Calculated properties

Q: What does r²SCAN+rVV10 and r²SCAN give for Tl3PbCl5 [P41, No. 76]?
A: The second-order elastic constant C16 is 1.4 GPa.

Q: What does vdW-DF-C09 give for CaAg2Se2 [P-3m1, No. 164] (remark: without LO-TO splitting)?
A: The maximum zone-center phonon frequency (no LO-TO splitting) is 201 cm⁻¹.

Task: estimate the r²SCAN result for GaAl3N4 [C2/m, No. 12] (-1.5% equibiaxial strain in (001)).
Answer: cell length a 9.436 Å, b 2.844 Å, unit cell dimension c 5.039 Å, crystallographic density Dx 5.142 g/cm^3, mean nearest-neighbour (NN) spacing 2.002 Å and d_min(Ga–first shell) 2.047 Å

Q: What does r²SCAN give for Pt2ZnAl3 [Pmc21, No. 26]?
A: The Pt 5d projected DOS at the Fermi level (states/eV per Pt atom) is 0.10, the Zn 3d projected DOS at the Fermi level (states/eV per Zn atom) is 0.005 and the Al 3p projected DOS at the Fermi level (states/eV per Al atom) is 0.16.

Q: What does r²SCAN give for RaZn2As2 [I4/mmm, No. 139]?
A: The formation energy is -0.77 eV atom⁻¹.

Q: What does GGA-PBEsol give for a neutral Si vacancy (next to 2 Mo, 5 Si and 3 Ta) in TaNb2Mo2Si10 [Fmmm] (45-atom cell, from the pure elements)?
A: The defect formation enthalpy ΔHf is 3.44 eV.

Q: What does r²SCAN with HSE06's shift give for amorphous As48Ge21Se31 (remark: a learned potential made the glass)?
A: The refractive index (1550 nm) is 3.293.

Q: What does r²SCAN give for palladium(II) metaarsenate [P-31m, No. 162]?
A: The per-atom electron population of the occupied O(2p) states is 4.9 and the DOS-weighted average of E − E_VBM over occupied O 2p states is -3.77 eV.